r²SCAN+rVV10 with HSE06 band edges gives HfN(100) on top of GeAsSe(001) (remark: this method failed a lab check: a barrier's change between two metals on one substrate) an electron injection barrier of 0.916 eV and a hole injection barrier of 1.36 eV. DFT-r2SCAN predicts that CaB2S4 (space group Pbcn) has a calculated min. direct gap of 2.38 eV. SevenNet-l3i5 (machine-learned potential) predicts that YTi2Ir2 (space group I4/mmm) (remark: doubtful: it relaxed to a cell whose proportions differ from the given one's by over 8%; without LO-TO splitting) has a top zone-centre optical mode of 219 1/cm. DFT-HSE06 predicts that ZnCd2Mg2Se5 (space group Imm2) (remark: without LO-TO splitting) has a top zone-centre optical mode of 297 1/cm. DFT-r2SCAN predicts that PbSrGeO4 (space group P2_12_12_1) (remark: signs depend on the cell's orientation) has a 63 component of the linear electro-optic tensor r of 1.80 pm/V, a 41 component of the linear electro-optic tensor r of 0.99 pm/V and a 52 component of the linear electro-optic tensor r of -0.45 pm/V. DFT-HSE06 predicts that TiRh2CoO6 (space group R3) has a largest magnitude of the magnetisation integrated over one Co-centred atomic sphere of 2.56 Bohr magnetons. DFT-r2SCAN predicts that the (0001) surface of Mo6Co7 (space group R-3m) (ending in Mo over Co) has a work function Φ of 4.50 eV. r²SCAN with HSE06 band edges predicts that a Cu interstitial defect (Cu_i) in frankdicksonite (barium fluoride) (under the most favorable growth conditions for the defect) has an E_form at the VBM (q = +3) of -4.83 eV, an E_form at the VBM (q = +2) of -4.97 eV, an E_form at the VBM (q = +1) of -1.93 eV, an E_form at the VBM (q = 0) of 4.17 eV and an E_form at the VBM (q = -1) of 10.69 eV. DFT-HSE06 gives Ta2Ni4O9 (space group P-3c1) a calculated min. direct gap of 4.76 eV, a crystallographic density D_x of 7.76 g/cm³ and a decomposition energy (negative if stable) of 11 meV per atom. DFT-PBEsol predicts that CaIrGa6 (space group P4/mmm) has an average volume per atom of 18.7 Å^3/atom. DFT-r2SCAN predicts that Mn3CoY2O8 (space group Pm) has a crystallographic density D_x of 5.04 g/cm³ and a cohesion energy of 5.81 eV atom⁻¹. r²SCAN+U shifted to the HSE06 gap predicts that Tl2Co(SO4)2·6H2O (space group P21/c) has a principal refractive index at 589 nm (axis inclined 51° to c) of 1.65, a n_b(589 nm) of 1.66 and a refractive index for 589 nm light polarised at an angle of 35° to the a-axis of 1.66. In the lab, it shows a refractive index of 1.6176 (at 589 nm, middle principal value). DFT-HSE06 gives Re2ZnN4 (space group Pbcm) a calculated min. direct gap of 1.48 eV and a calculated electronic band gap E_g with SOC included of 0.88 eV. DFT (LDA) gives C16H22Br6F2N2Sn (space group P-1) a m_e* of 2.31 m₀. r²SCAN+rVV10 predicts that Tl4OBr2 (space group P2_1/m) has a formation energy relative to the convex hull of 13 meV per atom, a cohesion energy of 3.00 eV atom⁻¹, a crystallographic density D_x of 7.97 g/cm³ and a formation energy with SOC of -0.747 eV atom⁻¹. DFT-r2SCAN predicts that melt-quenched amorphous Ge–Te–Se (23 at.% Ge, 48 at.% Te and 29 at.% Se) (remark: a learned potential made the glass) has a static dielectric constant ε_0 of 18.3. DFT-r2SCAN gives Ru2Ti3 (space group P4/mmm) a DOS at E_F of 0.63 per eV per atom. r²SCAN+rVV10 predicts that the (100) surface of TiGeO4 (space group P-421m) has a surface energy per unit area of 1.23 J/m². r²SCAN+rVV10 with HSE06 band edges predicts that a H interstitial defect (H_i) in AgBa2Sb (space group Fm-3m) has a (+/-) transition level above the valence band of 0.35 eV and a (+/-) transition level below the conduction band of 0.12 eV. DFT-HSE06 gives C10H12I2N2 (space group P-1) a calculated min. direct gap of 3.31 eV, a calculated electronic band gap E_g with SOC included of 3.06 eV and a calculated E_g^dir (with SOC) of 3.08 eV. r²SCAN+rVV10 gives melt-quenched amorphous zirconium tantalum oxide (Ta/(Zr+Ta) = 0.24) (remark: a learned potential made the glass; this method failed its lab check; its conductivities tend to be low) a vibrational thermal conductivity at 100 K in the Allen–Feldman model of 0.447 W/m-K, a vibrational thermal conductivity at 150 K in the Allen–Feldman model of 0.636 W/m-K, a vibrational thermal conductivity at 200 K in the Allen–Feldman model of 0.774 W/m-K, a vibrational thermal conductivity at 250 K in the Allen–Feldman model of 0.873 W/m-K, a vibrational thermal conductivity at 400 K in the Allen–Feldman model of 1.03 W/m-K and a vibrational thermal conductivity at 500 K in the Allen–Feldman model of 1.08 W/m-K. r²SCAN+rVV10 predicts that TiGeTe6 (space group C2/m) has a number of electrons in occupied 3d states per Ti atom of 2.9, a Ti 3d-band center vs. VBM (occupied states) of -1.94 eV, a number of electrons in occupied 4s states per Ge atom of 1.7, a Ge 4s-band center vs. VBM (occupied states) of -8.14 eV, a number of electrons in occupied 4p states per Ge atom of 2.4 and a number of electrons in occupied 5s states per Te atom of 1.9. r²SCAN+SOC predicts that a W2Ti(001) slab (space group I4/mmm) (14.2 Å thick film) has a surface energy per unit area of 4.59 J/m². r²SCAN+rVV10 with HSE06 band edges gives Nb(110) on top of B4C(010) (remark: this method failed a lab check: a barrier's change between two metals on one substrate) an electron injection barrier of 2.21 eV and a hole injection barrier of 1.57 eV.